[r2SCAN+rVV10 and r2SCAN] SrIn2P2 (P63/mmc): Frohlich constant for electrons = 0.230, electron polaron binding energy Ep = 8.5 meV, effective mass of the electron polaron = 0.11 m_0, valence-band Fröhlich constant = 0.334, binding energy of the hole polaron = 13 meV, h⁺ polaron eff. mass = 0.18 m_0